Calculated properties

formula & symmetry & functional & transverse speed of sound in a polycrystal [km/s] & elastic Debye temperature [K] \\
\hline
orthorhombic ScV$_{2}$N & Cmmm & DFT-HSE06 & 4.420 & 622.4 \\
orthorhombic Y$_{3}$Cu$_{4}$Si$_{3}$Ge & Imm2 & SevenNet-0 (machine-learned potential) & 2.590 & 336.0 \\
orthorhombic Co$_{3}$Rh$_{2}$NiAl$_{6}$ & Immm & PET-OMat-S (machine-learned potential) & 3.262 & 469.9 \\
rhombohedral Ca$_{4}$Pt$_{4}$Si$_{3}$Ge & R3 & SevenNet-l3i5 (machine-learned potential) & 1.010 & 122.3 \\
TiNb5Fe4Pd2 & I4/mmm & MACE-MPA-0 (machine-learned potential) & 2.100 & 287.0 \\
orthorhombic NiPt$_{3}$Ag$_{5}$ & Imm2 & SevenNet-l3i5 (machine-learned potential) & 1.521 & 200.9 \\
monoclinic AlLiO₈Se₂ & C2/m & DFT-PBEsol & 2.983 & 429.6 \\
monoclinic YAgSe$_{2}$ & C2/m & DFT-PBEsol & 1.833 & 209.4 \\
tetragonal Sr$_{2}$VInAl$_{2}$S$_{8}$ & P$\bar{4}$2m & PET-OMat-S (machine-learned potential) & 2.244 & 253.7 \\
Ga2Al2S2TeSe3 & P1 & PET-OMAD-S (machine-learned potential) & 2.227 & 251.9 \\
monoclinic Ba$_{2}$Sr$_{4}$Se$_{3}$Te$_{3}$ & C2/m & PET-OMat-S (machine-learned potential) & 2.098 & 208.7 \\
monoclinic Fr$_{4}$K$_{2}$IBr$_{5}$ & Cm & DFT-PBEsol & 1.111 & 103.4 \\